Formula	Symmetry	Case	Method	DOS within ~0.2 eV of E$_{F}$ [states/eV per atom]
Sc$_{4}$BiSe$_{3}$	Pmmm, #47	+2.4% strain along [010], no Poisson relaxation	DFT-LDA	0.604